First-principles data

At the r2SCAN level, the (112) surface of Ni6SnSi [P4/mmm] shows a surface energy per unit area of 1.76 J/m2. According to r2SCAN, a (001) slab of Ba5SiI4 [I4/m, no. 87] has a surface energy per unit area of 0.25 J/m2. According to HSE06, a (100) slab of ScRhCu2 [I4/mmm, no. 139] (3.7 Å film) (remark: doubtful: it includes the strain energy of another functional's geometry) has a surface energy per unit area of 1.59 J/m2. According to r2SCAN, a (010) slab of orthorhombic Mo4O11 [Pnma, no. 62] (top layer half a plane of O, then Mo4O4) has a surface energy per unit area of 0.69 J/m2. According to r2SCAN, a (111) slab of silicon carbide [Pm-3n, no. 223] has a surface energy per unit area of 1.63 J/m2. Experimentally, SiC (phase not stated) has a mean surface energy of 2.8 J/m² (ceramic). According to PET-OMAD-S (machine-learned potential), the (010) surface of Hf2NbAl [Cmcm] (14.8 Å film) has a surface energy per unit area of 2.01 J/m2. At the PBEsol level, a (011) slab of W3Cr5 [Amm2, no. 38] (no spin) shows a surface energy per unit area of 3.71 J/m2. According to PBEsol, a (001) slab of Sr2CdO3 [Immm, no. 71] (10.4 Å film) has a surface energy per unit area of 1.10 J/m2. At the r2SCAN level, a (201) slab of Fe7Ni5 [Cmmm, no. 65] shows a surface energy per unit area of 2.21 J/m2. At the BEEF-vdW level, a (11-20) slab of Ag6Cu [R-3m, no. 166] (7.1 Å film) (remark: doubtful: it includes the strain energy of another functional's geometry) shows a surface energy per unit area of 0.88 J/m2. According to r2SCAN+rVV10, a (110) slab of sulvanite-type copper tantalum telluride has a surface energy per unit area of 0.70 J/m2. At the r2SCAN level, a (110) slab of InGaNAs [Pmc21, no. 26] (16.4 Å film) shows a surface energy per unit area of 0.69 J/m2. According to r2SCAN, a (213) slab of Nb5Re2Os [I4/mmm, no. 139] has a surface energy per unit area of 3.13 J/m2. According to r2SCAN+rVV10, the (-111) surface of C5H9CdClN2S3 [P-1] (ending in 3 H over H) has a surface energy per unit area of 0.15 J/m2. According to PBEsol, a (11-20) slab of Ti2Mo3 [R-3m, no. 166] (11.0 Å film) has a surface energy per unit area of 2.61 J/m2. According to r2SCAN, a (001) slab of SrCaSn2O6 [Pmc21, no. 26] has a surface energy per unit area of 1.44 J/m2. At the r2SCAN level, a (100) slab of SmCrB4 [Pbam, no. 55] (top layer B, then B and SmCrB) shows a surface energy per unit area of 2.85 J/m2. According to r2SCAN+rVV10, a (10-10) slab of zinc telluride [P6422, no. 181] (top layer half a plane of Zn2Te2, then ZnTe) has a surface energy per unit area of 0.41 J/m2. When ZnTe (F-43m) is measured, the surface energy is 0.56 J/m² ((110) face, fracture energy, fracture experiments). According to r2SCAN, a (10-12) slab of Ba3(BO3)P [P63/mmc, no. 194] has a surface energy per unit area of 0.67 J/m2. According to r2SCAN, the (10-17) surface of Zr3WRe5 [R-3] has a surface energy per unit area of 3.09 J/m2. At the r2SCAN+rVV10 level, a (213) slab of LiRh5In6 [Pmmn, no. 59] shows a surface energy per unit area of 1.39 J/m2. According to r2SCAN, a (110) slab of K5Ag6TbCu2F32 [C2, no. 5] (remark: may be polar) has a surface energy per unit area of 0.32 J/m2. According to PBEsol, a (10-10) slab of W5Mo3 [R32, no. 155] (8.2 Å film) has a surface energy per unit area of 3.68 J/m2. At the r2SCAN level, the (110) surface of Y6AsN2S2 [C2/m] (10.6 Å film) shows a surface energy per unit area of 1.10 J/m2.